First-principles data

RbSn2Cl5 (I4/mcm) by r2SCAN+rVV10 (remark: has imaginary modes) => most negative phonon frequency -19 cm⁻¹, phonon cut-off frequency ν_max 264 cm⁻¹, highest longitudinal-optic mode frequency at the Brillouin zone centre 264 cm⁻¹
ordered W0.5Mo0.5S2 (Amm2, no. 38) by r2SCAN+rVV10 (remark: has imaginary modes) => most negative phonon frequency -19 cm⁻¹, phonon cut-off frequency ν_max 463 cm⁻¹
Sr2Ag2RuO6 (C2/m) by r2SCAN (remark: has imaginary modes) => most negative phonon frequency -37 cm⁻¹
K2MoBr5Cl (C2) by r2SCAN+U+rVV10 (remark: has imaginary modes) => most negative phonon frequency -37 cm⁻¹, phonon cut-off frequency ν_max 339 cm⁻¹, highest longitudinal-optic mode frequency at the Brillouin zone centre 339 cm⁻¹
alpha-MoB2 by r2SCAN (remark: has imaginary modes) => most negative phonon frequency -119 cm⁻¹, phonon cut-off frequency ν_max 892 cm⁻¹